Simulation summary

tetragonal Sc$_2$HfSi (P4$_2$/n) | DFT (r2SCAN) (remark: the magnetic order is undecided) | total magnetic moment per formula unit 0.26 μB
Cu2PdCl4 (C2/m) | HSEsol | total spin moment 0.00 μB per formula unit
trigonal K$_2$MoF$_6$ (P-3m1) | WC+SOC | total spin moment 1.99 μB/formula unit
rhombohedral CdOsF$_6$ (R-3) | DFT (r2SCAN) | net magnetic moment 0.00 μB/formula unit
CePd3Se4 (Pm-3n, cubic) | DFT (r2SCAN) (remark: the magnetic order is undecided) | net moment 0.85 μB/formula unit
rhombohedral Fe$_3$Co$_4$ (R3) | hybrid DFT (HSE06) | total spin moment 16.58 μB/formula unit
tetragonal Mn$_2$Rh$_3$Ge (I4/mmm) | r²SCAN+rVV10 | total spin moment 9.13 μB per formula unit
monoclinic LiCu$_3$Ti$_2$O$_6$ (C2/m) | hybrid DFT (HSE06) | magnetic moment 0.00 μB per formula unit
spinel Si$_3$N$_4$ | r²SCAN+rVV10 | magnetic moment per formula unit 0.00 μB
triclinic BiHg$_2$BeF$_7$ (P1) | DFT (r2SCAN) | net moment 0.00 μB/formula unit
CdO (F-43m) | hybrid DFT (HSE06) | net moment per formula unit 0.00 μB
AgBS3 (Cc) | r²SCANh | net moment 0.00 μB/formula unit